Simulation summary

CsRbTc2I6 (#225); r2SCAN+rVV10; volume of the unit cell: 1591 Å³; number of formula units Z: 4
K2Pt3SnSe6 (#164); r2SCAN+rVV10; volume of the unit cell: 315.8 Å³; number of formula units Z: 1; volume per atom: 26.32 Å³
K2AgSbF6 (#225); DFT (r2SCAN); volume of the unit cell (Z = 4): 743.9 Å³
SrLiP (#194); MACE-MPA-0 (machine-learned potential); volume of the unit cell: 134.3 Å³; number of atoms in the cell: 6
Zr2SnO5 (#2); r2SCAN+rVV10; volume of the unit cell (32 atoms): 431.4 Å³
Sr2CuAgF8 (#69); DFT (r2SCAN); volume of the unit cell: 710.7 Å³; number of atoms in the cell: 48
InGa4N4Sb (#160); MACE-MPA-0 (machine-learned potential); volume of the unit cell (hexagonal axes, Z = 3): 482.3 Å³
Cd2SeTe (#166); PET-OMat-S (machine-learned potential); volume of the unit cell (hexagonal axes, 12 atoms): 315.2 Å³
Au4Be3 (Im-3m); DFT (r2SCAN); volume of the unit cell (14 atoms): 196.4 Å³; volume per atom: 14.03 Å³
Sr2TiSnO6 (#25); MACE-MPA-0 (machine-learned potential); volume of the unit cell: 131.3 Å³; number of formula units Z: 1; volume per atom: 13.13 Å³
HfVZn4 (#216); DFT (r2SCAN); volume of the unit cell: 361.4 Å³; number of formula units Z: 4
palladium (#139); DFT (r2SCAN); volume of the unit cell (2 atoms): 30.08 Å³; volume per atom: 15.04 Å³
NaAlSiSe4 (#82); DFT (PBEsol); volume of the unit cell (14 atoms): 357.4 Å³
Sc2O (#141); DFT (PBEsol); volume of the unit cell (Z = 4): 181.4 Å³
Ni3AgCu2Bi2 (#25); DFT (PBE); volume of the unit cell: 130.3 Å³; number of formula units Z: 1
BaZn2Bi2 (#139); DFT (r2SCAN); volume of the unit cell (Z = 2): 283.9 Å³; volume per atom: 28.39 Å³
Cd4HgSe5 (#119); PET-OMat-S (machine-learned potential); volume of the unit cell: 601.7 Å³; number of atoms in the cell: 20
Co3Al2 (#123); DFT (PBEsol); volume of the unit cell: 111.2 Å³; number of atoms in the cell: 10
Li2InGaSe4 (#121); hybrid DFT (HSE06); volume of the unit cell (16 atoms): 393.3 Å³
InGaSb2 (#156); DFT (PBE); volume of the unit cell: 133.0 Å³; number of formula units Z: 1; volume per atom: 33.24 Å³
Hg3Zn5S8 (#156); MACE-MPA-0 (machine-learned potential); volume of the unit cell: 361.8 Å³; number of formula units Z: 1; volume per atom: 22.61 Å³
NaAu3TiTe4 (#215); SevenNet-l3i5 (machine-learned potential); volume of the unit cell: 289.0 Å³; number of formula units Z: 1
Na6Si3OS8 (#14); AM05; volume of the unit cell (Z = 4): 1626 Å³; volume per atom: 22.59 Å³
MgTl2ZnF6 (#225); HISS+SOC; volume of the unit cell: 555.6 Å³; number of atoms in the cell: 40